Simulation summary

Calculations on KTmO2 (R-3m) with r²SCAN yield an incompressibility of 96 GPa.
Calculations on Al6WO12 (R-3) with r²SCAN yield a calculated density of 5.29 g/cm^3, a formation energy ΔEcp relative to the most competing phases of 29 meV/atom and a cohesive energy of 6.41 eV/atom.
Calculations on Ba2YbNbO6 (Fm-3m) with r²SCAN yield an Yb magnetic moment of 0.94 Bohr magnetons.
Calculations on orthorhombic InAuTi2 (Pmmn) with r²SCAN yield an average QTAIM atomic volume of Ti of 12.6 Å^3, an average QTAIM atomic volume of Au of 25.4 Å^3 and an average QTAIM atomic volume of In of 21.5 Å^3.